First-principles data

We ran r²SCANh on FeAsO3 in C2/m and found that its conventional cell volume (Z = 4) is 355.6 Å³ and its volume per atom is 17.78 Å³. When rubidium tetrafluoroaurate(III) in P4/mmm is calculated with SG4, the conventional cell volume (Z = 1) is 117.2 Å³. When Cr in Fm-3m is calculated with SevenNet-0 (machine-learned potential), the conventional cell volume is 47.61 Å³ and the number of atoms in the cell is 4. We ran PET-OMat-S (machine-learned potential) on F6RhZn in R-3 and found that its conventional cell volume (hexagonal axes, Z = 3) is 314.5 Å³. When LuIr2 in Fd-3m is calculated with r²SCAN, the conventional cell volume is 415.7 Å³, the number of atoms in the cell is 24 and the volume per atom is 17.32 Å³. When Pd2SSe2Te in P2_1 is calculated with GGA-PBEsol, the conventional cell volume is 251.7 Å³ and the number of atoms in the cell is 12. When anti-Ruddlesden–Popper Bi2Ca4O is calculated with r²SCAN+rVV10, the conventional cell volume (Z = 2) is 365.3 Å³ and the volume per atom is 26.09 Å³. When zircon-type lutetium(III) phosphate in I4_1/amd is calculated with r²SCAN+D3, the conventional cell volume (Z = 4) is 272.9 Å³. We ran rVV10 on TaSe5 in Cmcm and found that its conventional cell volume (Z = 4) is 616.8 Å³ and its volume per atom is 25.70 Å³. When AgV in Pmma is calculated with GGA-PBEsol, the conventional cell volume is 59.09 Å³ and the number of formula units Z is 2. When InPt5 in P2/m is calculated with OFR2, the conventional cell volume (6 atoms) is 94.30 Å³. When Al3F7O in R3 is calculated with r²SCAN, the conventional cell volume (hexagonal axes) is 335.3 Å³, the number of formula units Z is 3 and the volume per atom is 10.16 Å³. We ran r²SCAN on 2H-copper aluminum dioxide and found that its conventional cell volume (8 atoms) is 79.20 Å³. We ran r²SCAN+rVV10 on O6TeTi2 in P1 and found that its conventional cell volume is 114.4 Å³, its number of atoms in the cell is 9 and its volume per atom is 12.71 Å³. When Hf4PdZn in Cmmm is calculated with HSE, the conventional cell volume is 237.1 Å³ and the number of formula units Z is 2. We ran GGA-PBE on PbCl2 in Fm-3m and found that its conventional cell volume (12 atoms) is 351.7 Å³. We ran optB86b-vdW on Li2Ta3 in I4/mmm and found that its conventional cell volume is 173.9 Å³ and its number of atoms in the cell is 10. When kotulskite (PdTe) in P63/mmc is calculated with SevenNet-0 (machine-learned potential), the conventional cell volume is 88.97 Å³, the number of atoms in the cell is 4 and the volume per atom is 22.24 Å³. When Al4Rh3 in R-3m is calculated with MS-PBEl, the conventional cell volume (hexagonal axes) is 309.0 Å³ and the number of formula units Z is 3. When DyLaO5S2Ti2 in Cmmm is calculated with r²SCAN, the conventional cell volume is 682.9 Å³ and the number of atoms in the cell is 44. We ran r²SCAN on AsHf2Rh2Sb in Pm and found that its conventional cell volume (24 atoms) is 467.5 Å³. We ran r²SCAN on dysprosium orthoborate in R-3c and found that its conventional cell volume (hexagonal axes, 30 atoms) is 355.8 Å³. We ran r²SCAN on BrI2KSn in Amm2 and found that its conventional cell volume is 925.5 Å³, its number of formula units Z is 4 and its volume per atom is 46.27 Å³. When GeSi in P-3m1 is calculated with revPBE, the conventional cell volume (12 atoms) is 269.2 Å³. We ran r²SCAN+rVV10 on C2CaO6Sr in Pmc2_1 and found that its conventional cell volume is 242.4 Å³, its number of atoms in the cell is 20 and its volume per atom is 12.12 Å³. When scandium sesquioxide in R-3 is calculated with r²SCAN, the conventional cell volume (hexagonal axes) is 368.9 Å³, the number of atoms in the cell is 30 and the volume per atom is 12.30 Å³. When BaCaZn2O4 in Cm is calculated with r²SCAN, the conventional cell volume is 223.0 Å³, the number of formula units Z is 2 and the volume per atom is 13.94 Å³. We ran HSE on As3B3GaSb in P3m1 and found that its conventional cell volume is 134.5 Å³ and its number of formula units Z is 1. When ScZn3 in Fm-3m is calculated with r²SCAN, the conventional cell volume (Z = 4) is 250.4 Å³ and the volume per atom is 15.65 Å³. When Ag2CsTaTe4 in Pna2_1 is calculated with r²SCAN, the conventional cell volume is 1189 Å³ and the number of atoms in the cell is 32. When Bi2S2Se in Pnnm is calculated with r²SCAN, the conventional cell volume (Z = 2) is 301.1 Å³. When Ag2InSb in P-6m2 is calculated with optB88-vdW, the conventional cell volume is 98.24 Å³ and the number of formula units Z is 1.